First-principles data

| formula | symmetry | system | method | remark | result |
|---|---|---|---|---|---|
| hafnium molybdenum carbide (Hf2Mo2C3) | C2/m, monoclinic | - | PBEsol+DMFT at 600 K with a fixed double counting, paramagnetic | - | DMFT bandgap E_g in the PM phase 0.0 eV; mass enhancement m*/m from DFT+DMFT 1.09; DMFT electronic specific heat coefficient per formula unit 7.5 mJ/(mol K²); largest single-axis instantaneous local moment from dynamical mean-field theory 1.74 μ_B; maximum persistent local moment μ_loc (one Cartesian component, paramagnetic DMFT) 0.11 μ_B |
| Ti3Cr3SnGeSi | P-6, hexagonal | double counting: fixed, bands: pbesol, kelvin: 600 | PBEsol+DMFT at 600 K with a fixed double counting, paramagnetic | - | DMFT bandgap E_g in the PM phase 0.0 eV; mass enhancement m*/m from DFT+DMFT 2.53; DMFT electronic specific heat coefficient per formula unit 94.6 mJ/(mol K²); long-time local moment from DMFT 1.59 μ_B; DMFT instantaneous local magnetic moment 2.56 μ_B |
| Ti4Mn5Al intermetallic | P4/m, tetragonal | double counting: fixed, bands: r2scan, kelvin: 600 | r2SCAN+DMFT at 600 K with a fixed double counting, paramagnetic | - | DMFT bandgap E_g in the PM phase 0.0 eV; maximum persistent local moment μ_loc (one Cartesian component, paramagnetic DMFT) 1.13 μ_B; largest single-axis instantaneous local moment from dynamical mean-field theory 2.21 μ_B |
| Mn2VGa intermetallic | Fm-3m, cubic | double counting: fixed, bands: r2scan, kelvin: 300 | r2SCAN+DMFT at 300 K with a fixed double counting, paramagnetic | - | DMFT bandgap E_g in the PM phase 0.0 eV; maximum persistent local moment μ_loc (one Cartesian component, paramagnetic DMFT) 0.98 μ_B; largest single-axis instantaneous local moment from dynamical mean-field theory 2.36 μ_B |
| LaNi2Al3 intermetallic | P6/mmm, hexagonal | double counting: fixed, bands: r2scan, kelvin: 600 | r2SCAN+DMFT at 600 K with a fixed double counting, paramagnetic | - | DMFT bandgap E_g in the PM phase 0.0 eV; mass enhancement m*/m from DFT+DMFT 1.12; DMFT electronic specific heat coefficient per formula unit 8.9 mJ/(mol K²); maximum persistent local moment μ_loc (one Cartesian component, paramagnetic DMFT) 0.05 μ_B; largest single-axis instantaneous local moment from dynamical mean-field theory 0.95 μ_B |
| samarium cobalt boride (SmCo4B4) | P4_2/n, tetragonal | - | r2SCAN+DMFT at 600 K with a fixed double counting, paramagnetic | 4f levels left out; 4f moments left out | DMFT bandgap E_g in the PM phase 0.0 eV; mass enhancement m*/m from DFT+DMFT 1.27; DMFT electronic specific heat coefficient per formula unit 11.2 mJ/(mol K²); DMFT instantaneous local magnetic moment 1.4 μ_B; long-time local moment from DMFT 0.10 μ_B |
| NbRh3Bi12 intermetallic | R-3, rhombohedral | double counting: fixed, bands: r2scan, kelvin: 600 | r2SCAN+DMFT at 600 K with a fixed double counting, paramagnetic | - | DMFT bandgap E_g in the PM phase 0.0 eV; mass enhancement m*/m from DFT+DMFT 1.20; DMFT electronic specific heat coefficient per formula unit 22.8 mJ/(mol K²); maximum persistent local moment μ_loc (one Cartesian component, paramagnetic DMFT) 0.63 μ_B; largest single-axis instantaneous local moment from dynamical mean-field theory 1.83 μ_B |
| Co4NiRh | P-6 | double counting: fixed, bands: r2scan, kelvin: 600 | r2SCAN+DMFT at 600 K with a fixed double counting, paramagnetic | - | DMFT bandgap E_g in the PM phase 0.0 eV; maximum persistent local moment μ_loc (one Cartesian component, paramagnetic DMFT) 0.70 μ_B; largest single-axis instantaneous local moment from dynamical mean-field theory 1.60 μ_B |